Task: estimate the r2SCAN meta-GGA result for LiTaO3 (P4/mbm).
Answer: electron DOS effective mass 1.4 m0, conduction-band effective DOS at room temperature 4.3e+19 cm^-3, energy separation to the next conduction band 0.00 eV, effective mass of a hole (m*_h) 1.8 m0, density of states effective mass of holes 4.0 m0 and effective density of states in the valence band at room temperature 2e+20 cm^-3

Q: What does r2SCAN meta-GGA give for orthorhombic EuF₃?
A: The electron DOS effective mass is 26 m0, the conduction-band effective DOS at room temperature is 3.3e+21 cm^-3, the spacing of the two lowest conduction bands in the spin channel of the CBM is 0.00 eV, the separation between the spin-up and spin-down conduction band minima is 3.74 eV, the effective mass of a hole (m*_h) is 26 m0 and the density of states effective mass of holes is 12 m0.

Q: What does r2SCAN+rVV10 give for InNa₃Rb₂Br₆ (#12)?
A: The electron DOS effective mass is 2.0 m0, the conduction-band effective DOS at room temperature is 7.2e+19 cm^-3, the energy separation to the next conduction band is 0.62 eV, the effective mass of a hole (m*_h) is 1.5 m0, the density of states effective mass of holes is 2.4 m0 and the effective density of states in the valence band at room temperature is 9.2e+19 cm^-3.

Task: estimate the r2SCAN meta-GGA result for Ag2HgSiSe2S2 (C2).
Answer: electron DOS effective mass 0.17 m0, conduction-band effective DOS at room temperature 1.8e+18 cm^-3, energy separation to the next conduction band 1.96 eV, effective mass of a hole (m*_h) 1.0 m0, density of states effective mass of holes 2.1 m0 and effective density of states in the valence band at room temperature 7.8e+19 cm^-3